Computed values

compound & symmetry & method & result \\
\hline
Hf9 P1 V3 W1 & P6$_{3}$/mmc & PBE & cell volume (Z = 2) 541.8 Å³ \\
ordered Mg$_{0.5}$Zn$_{0.5}$O & P3m1 & RPBE & volume of the unit cell 51.13 Å³; number of atoms in the cell 4 \\
Al1 Cu2 O2 Sc1 Te2 & P4mm & r2SCAN & volume of the conventional unit cell (8 atoms) 129.7 Å³ \\
Nb4 Ni3 & P6/mmm & PET-OMat-S (machine-learned potential) & unit cell volume (7 atoms) 104.7 Å³ \\
Ba3 Br1 Pb1 Sb1 Se2 & Immm & PET-OMAD-S (machine-learned potential) & unit-cell volume 574.4 Å³; number of formula units Z 2 \\
Pb & Fm-3m & revPBE+D3 & unit cell volume (4 atoms) 120.3 Å³ \\
Cl6 K1 Mg1 Y1 & P312 & r2SCANh & unit cell volume 267.8 Å³; number of formula units Z 1 \\
Al1 Ga4 In1 P6 & P3m1 & PET-MAD-S 1.6 (machine-learned potential) & cell volume (Z = 1) 254.2 Å³; volume per atom 21.18 Å³ \\